| formula | symmetry | system | functional | lattice thermal conductivity (a) [W/(m K)] | lattice thermal conductivity (b) [W/(m K)] | lattice thermal conductivity (c) [W/(m K)] |
|---|---|---|---|---|---|---|
| Al2Se2S | Imm2 | at 600 K | r2SCAN+rVV10 | 8.7 | 4.7 | 4.1 |